{"formula": "La₄SiO₈", "sg": "Pnma", "case": "F_O, 8d site (0.0, 0.51, 0.26), growth conditions most favorable to the defect", "xc": "r²SCAN with HSE06 band edges", "formation energy with Fermi level at valence band top (charge +1) [eV]": -3.60, "formation energy with Fermi level at valence band top (charge 0) [eV]": 1.29, "formation energy with Fermi level at valence band top (charge -1) [eV]": 6.51}
{"formula": "Cu₂MgSiTe₃S", "sg": "Cm", "case": "N_Te, Wyckoff position 4b at (0.13, 0.24, 0.74), most favourable chemical potential limit for the defect", "xc": "r²SCAN+rVV10 with HSE06 band edges", "remark": "further charges may be stable", "formation energy with Fermi level at valence band top (charge 0) [eV]": 3.20, "formation energy with Fermi level at valence band top (charge -1) [eV]": 3.41}
{"formula": "BaSnF₆", "sg": "R-3", "case": "Al_Sn, in the growth environment that most promotes this defect", "xc": "r²SCAN with HSE06 band edges", "remark": "further charges may be stable", "formation energy with Fermi level at valence band top (charge -1) [eV]": 3.85}
{"formula": "ZnCN₂", "sg": "I-42d", "case": "Znᵢ, assuming phase equilibrium with the bulk decomposition products", "xc": "r²SCAN with HSE06 band edges", "remark": "further charges may be stable", "formation energy with Fermi level at valence band top (charge +2) [eV]": -2.71, "formation energy with Fermi level at valence band top (charge +1) [eV]": 0.85, "formation energy with Fermi level at valence band top (charge 0) [eV]": 2.70}
{"formula": "ZnInGeAs₃", "sg": "Cm", "case": "v_As, 2a (0.51, 0, 0.23), allowed μi giving the lowest defect ΔHf", "xc": "r²SCAN+rVV10 with HSE06 band edges", "remark": "further charges may be stable", "formation energy with Fermi level at valence band top (charge +1) [eV]": 1.91, "formation energy with Fermi level at valence band top (charge 0) [eV]": 2.14, "formation energy with Fermi level at valence band top (charge -1) [eV]": 2.49}
{"formula": "SrNb2O4", "sg": "Pbcm", "case": "N on O's site, site 8e at 0.01 0.14 0.5, in the growth that favours it most", "xc": "r²SCAN with HSE06 band edges", "formation energy with Fermi level at valence band top (charge 0) [eV]": 1.29, "formation energy with Fermi level at valence band top (charge -1) [eV]": 1.35}
{"formula": "La3SbO3", "sg": "C2/m", "case": "Zr on La's site, site 4i at 0.13 0 0.9, in the growth that favours it most", "xc": "r²SCAN with HSE06 band edges", "remark": "further charges may be stable", "formation energy with Fermi level at valence band top (charge 0) [eV]": 1.19, "formation energy with Fermi level at valence band top (charge -1) [eV]": 2.05, "formation energy with Fermi level at valence band top (charge -2) [eV]": 2.81, "formation energy with Fermi level at valence band top (charge -3) [eV]": 3.75}
{"formula": "BiSnSbO₆", "sg": "P-31c", "case": "Zr_Bi, in the growth environment that most promotes this defect", "xc": "r²SCAN with HSE06 band edges", "formation energy with Fermi level at valence band top (charge +1) [eV]": -0.56, "formation energy with Fermi level at valence band top (charge -1) [eV]": 5.28}